LiTl2VCl5 in Cmc21 by r2SCAN+U+rVV10 → valence-band effective DOS at 300 K 1.5e+20 cm^-3, valence-band separation E_v1 − E_v2 within the VBM spin channel 0.00 eV, splitting between the highest spin-up and highest spin-down valence states 1.05 eV
manganese molybdenum fluoride (MnMo2F12) in P-1, #2 by r2SCAN+U+rVV10 → valence-band effective DOS at 300 K 1.6e+21 cm^-3, valence-band separation E_v1 − E_v2 within the VBM spin channel 0.06 eV